DFT results

## BaMo2O2(P2O7)2 (P21/c)
r²SCAN+U results
volume of the unit cell (46 atoms): 614.1 Å³
volume per atom: 13.35 Å³

## Cr6PAs5 (R32)
SevenNet-l3i5 (machine-learned potential) results
unit cell volume (hexagonal axes, 36 atoms): 565.0 Å³

## Tl2InI3 (Immm)
r²SCAN+rVV10 results
volume of the unit cell (Z = 2): 499.4 Å³

## YAlN2 (Pmc21)
HSE results
conventional cell volume (8 atoms): 110.2 Å³